Calculated properties

r2SCAN with HSE06 band edges gives a Cl-for-O substitution in X1-Y₂SiO₅ (4e site at (0.11, 0.12, 0.94), most favorable growth conditions for the defect) (remark: further charges may be stable) a formation energy with Fermi level in mid gap of 1.33 eV.